Computed values

## Sr3AuAl3Si2 [P-62m]
r2SCAN meta-GGA results
5d orbital population per Au atom (occupied states): 9.6
occupied Au 5d band center relative to the Fermi level: -5.28 eV
3p orbital population per Al atom (occupied states): 2.4
occupied Al 3p band center relative to the Fermi level: -3.02 eV
3p orbital population per Si atom (occupied states): 3.6
occupied Si 3p band center relative to the Fermi level: -2.04 eV

## Pt6CdSn [P4/mmm]
r2SCAN meta-GGA results
5d orbital population per Pt atom (occupied states): 9.1
occupied Pt 5d band center relative to the Fermi level: -3.11 eV
4d orbital population per Cd atom (occupied states): 10
occupied Cd 4d band center relative to the Fermi level: -8.75 eV
5s orbital population per Sn atom (occupied states): 1.5
occupied Sn 5s band center relative to the Fermi level: -7.87 eV

## TaRhAu2 [I-4m2]
r2SCAN meta-GGA results
5d orbital population per Ta atom (occupied states): 3.9
occupied Ta 5d band center relative to the Fermi level: -3.38 eV
4d orbital population per Rh atom (occupied states): 8.4
occupied Rh 4d band center relative to the Fermi level: -2.86 eV
5d orbital population per Au atom (occupied states): 9.5
occupied Au 5d band center relative to the Fermi level: -5.78 eV

## Ra2CoMoO6 [Fm-3m]
r2SCAN+U results
3d orbital population per Co atom (occupied states): 7.2
cobalt 3d band centre (filled states only, valence band top at zero): -2.72 eV
4d orbital population per Mo atom (occupied states): 3.4
molybdenum 4d band centre (filled states only, valence band top at zero): -4.03 eV
2p orbital population per O atom (occupied states): 5.1
oxygen 2p band centre (filled states only, valence band top at zero): -2.14 eV

## Tl2PbHfS4 [C2/c]
r2SCAN+rVV10 results
5d orbital population per Hf atom (occupied states): 2.6
3p orbital population per S atom (occupied states): 4.7
sulfur 3p band centre (filled states only, valence band top at zero): -2.75 eV

## Ti3AuAl2 [Cmmm]
r2SCAN meta-GGA results
3d orbital population per Ti atom (occupied states): 2.9
occupied Ti 3d band center relative to the Fermi level: -1.66 eV
5d orbital population per Au atom (occupied states): 9.5
occupied Au 5d band center relative to the Fermi level: -5.55 eV
3p orbital population per Al atom (occupied states): 2.6
occupied Al 3p band center relative to the Fermi level: -3.09 eV

## NiAs2O [P21/m]
r2SCAN meta-GGA results
2p orbital population per O atom (occupied states): 5.1
occupied O 2p band center relative to the Fermi level: -3.85 eV

## Ba2Zn3F10 [C2/m]
r2SCAN meta-GGA results
5p orbital population per Ba atom (occupied states): 6.0
barium 5p band centre (filled states only, valence band top at zero): -9.59 eV
3d orbital population per Zn atom (occupied states): 10
zinc 3d band centre (filled states only, valence band top at zero): -2.99 eV
2p orbital population per F atom (occupied states): 5.8
fluorine 2p band centre (filled states only, valence band top at zero): -2.52 eV

## Ti2NiIr2AuAl2 [P-4m2]
r2SCAN meta-GGA results
5d orbital population per Au atom (occupied states): 9.5
occupied Au 5d band center relative to the Fermi level: -6.13 eV
3p orbital population per Al atom (occupied states): 2.5
occupied Al 3p band center relative to the Fermi level: -4.12 eV

## LaCoNiP2 [I-4m2]
r2SCAN meta-GGA results
5d orbital population per La atom (occupied states): 2.2
4f orbital population per La atom (occupied states): 0.2
occupied La 4f band center relative to the Fermi level: -1.91 eV
3d orbital population per Co atom (occupied states): 7.9
occupied Co 3d band center relative to the Fermi level: -2.54 eV
3d orbital population per Ni atom (occupied states): 8.8

## Sc8NiZn2 [C2/m]
r2SCAN meta-GGA results
3d orbital population per Sc atom (occupied states): 2.0
occupied Sc 3d band center relative to the Fermi level: -1.37 eV
3d orbital population per Ni atom (occupied states): 8.8
occupied Ni 3d band center relative to the Fermi level: -2.46 eV
3d orbital population per Zn atom (occupied states): 9.9
occupied Zn 3d band center relative to the Fermi level: -7.39 eV

## Ni12AlB5 [Immm]
r2SCAN meta-GGA results
3d orbital population per Ni atom (occupied states): 8.8
occupied Ni 3d band center relative to the Fermi level: -2.37 eV
3p orbital population per Al atom (occupied states): 2.5
occupied Al 3p band center relative to the Fermi level: -4.42 eV
2p orbital population per B atom (occupied states): 2.7
occupied B 2p band center relative to the Fermi level: -5.46 eV

## RbCaFe2I8 [P1]
r2SCAN+U+rVV10 results
4p orbital population per Rb atom (occupied states): 6.0
rubidium 4p band centre (filled states only, valence band top at zero): -10.64 eV
3d orbital population per Fe atom (occupied states): 6.2
iron 3d band centre (filled states only, valence band top at zero): -4.87 eV
5p orbital population per I atom (occupied states): 5.5
iodine 5p band centre (filled states only, valence band top at zero): -1.79 eV

## Cs4Au2Te [I-42d]
r2SCAN meta-GGA results
5p orbital population per Cs atom (occupied states): 6.0
cesium 5p band centre (filled states only, valence band top at zero): -8.68 eV
5d orbital population per Au atom (occupied states): 10
gold 5d band centre (filled states only, valence band top at zero): -2.33 eV
5s orbital population per Te atom (occupied states): 1.8
tellurium 5s band centre (filled states only, valence band top at zero): -8.67 eV

## La2PtAg [P21/m]
r2SCAN meta-GGA results
5d orbital population per La atom (occupied states): 2.2
occupied La 5d band center relative to the Fermi level: -2.18 eV
4f orbital population per La atom (occupied states): 0.2
occupied La 4f band center relative to the Fermi level: -2.24 eV
5d orbital population per Pt atom (occupied states): 8.9
occupied Pt 5d band center relative to the Fermi level: -3.54 eV

## AuGa [Cmcm]
r2SCAN meta-GGA results
5d orbital population per Au atom (occupied states): 9.6
occupied Au 5d band center relative to the Fermi level: -4.96 eV
4s orbital population per Ga atom (occupied states): 1.3
occupied Ga 4s band center relative to the Fermi level: -6.16 eV
4p orbital population per Ga atom (occupied states): 2.1
occupied Ga 4p band center relative to the Fermi level: -3.99 eV